DFT results

crystal, space group, system, theory, result
PuU3Tl4O12, "C2/m, no. 12", -, r²SCAN+U, ΔE_hull 36 meV/atom; calculated density 10.01 g/cm3
VAu8, I4/mmm, -, r2SCAN, largest local spin moment inside an integration sphere 2.53 Bohr magnetons
scheelite NbLuO4, "I41/a, no. 88", hole carriers, HSE06+SOC, thermopower S with 1e+18 carriers/cm³ at 900 K 848 μV K⁻¹; thermopower S with 1e+19 carriers/cm³ at 900 K 650 μV K⁻¹; thermopower S with 1e+20 carriers/cm³ at 900 K 452 μV K⁻¹; thermopower S with 1e+21 carriers/cm³ at 900 K 254 μV K⁻¹
BiAlO3, "C2/m, no. 12", -2% biaxial strain parallel to (001), PBEsol, optical absorption threshold at 10 per micron 3.136 eV; spectral reflectance at 589 nm 20.72 %; refractive index at a wavelength of 589 nm 2.671; optical extinction coefficient at a wavelength of 589 nm 0.000; refractive index at a wavelength of 193 nm 2.013; optical extinction coefficient at a wavelength of 193 nm 1.419
Ba2Sb2O5, "P21/c, no. 14", -, r2SCAN, elastic stiffness C11 124 GPa; elastic stiffness C12 41.8 GPa; elastic stiffness C13 19.9 GPa; elastic stiffness C22 133 GPa; elastic stiffness C23 34.8 GPa; elastic stiffness C33 67.4 GPa
RhCoMgSi, "F-43m, no. 216", -, r2SCAN, cobalt 3d density of states at the Fermi energy per eV per cobalt atom 0.35; rhodium 4d density of states at the Fermi energy per eV per rhodium atom 0.29; silicon 3p density of states at the Fermi energy per eV per silicon atom 0.22
MnNiS2, "P-3m1, no. 164", -, r²SCAN+rVV10, computed direct band gap 0.81 eV
HfSrF6, "R-3m, no. 166", -, HSE06+BSE, binding energy E_bind of the lowest momentum-direct exciton 2.358 eV; lowest optically allowed excitonic transition energy 7.146 eV; refractive index at λ = 589 nm from the Bethe–Salpeter equation 1.597